First-principles data

[r²SCAN] CuLa3Se7Sn (P63): unit cell volume = 640.7 Å³, number of formula units Z = 2, volume per atom = 26.70 Å³
[HSE12s+SOC] Lu4NO3 (Pm-3m): unit cell volume (8 atoms) = 102.9 Å³
[r²SCAN] Cs2IrO6Rb (Fm-3m): unit cell volume (40 atoms) = 776.3 Å³, volume per atom = 19.41 Å³
[r²SCANh] Ca23HgSb8(BO3)8 (P3): unit cell volume (64 atoms) = 1173 Å³, volume per atom = 18.33 Å³
[r²SCAN] GaRhZr4 (I422): unit cell volume (12 atoms) = 238.9 Å³, volume per atom = 19.91 Å³
[DFT-LDA] TiIrCu4 (F-43m): unit cell volume (24 atoms) = 286.6 Å³
[GGA-PBEsol] AuBi2Cd7Pd8 (C2): unit cell volume = 636.0 Å³, number of formula units Z = 2, volume per atom = 17.67 Å³
[PET-OMat-S (machine-learned potential)] In3S4Ta (I-43m): unit cell volume = 461.3 Å³, number of formula units Z = 2
[PET-OMat-S (machine-learned potential)] Ir2TiZr5 (P-4m2): unit cell volume = 154.0 Å³, number of formula units Z = 1, volume per atom = 19.25 Å³
[PBE+U] Na2PdMnF7 (Imma): unit cell volume (Z = 4) = 623.5 Å³
[r²SCAN+D3(BJ)] HfSn2S5Se (P3m1): unit cell volume = 209.3 Å³, number of atoms in the cell = 9
[r²SCAN] SrCaYAgSe4 (P2/m): unit cell volume (Z = 1) = 210.6 Å³, volume per atom = 26.33 Å³
[GGA-PBEsol] TiW2 (P63/mmc): unit cell volume = 202.9 Å³, number of atoms in the cell = 12, volume per atom = 16.91 Å³
[SevenNet-0 (machine-learned potential)] MnO6RbV (Imma): unit cell volume (36 atoms) = 507.0 Å³
[DFT-LDA] CaP4Pd4Sr (Cmmm): unit cell volume = 327.6 Å³, number of formula units Z = 2
[DFT-LDA] Ag2CaCu4 (I4/mmm): unit cell volume = 211.2 Å³, number of atoms in the cell = 14, volume per atom = 15.09 Å³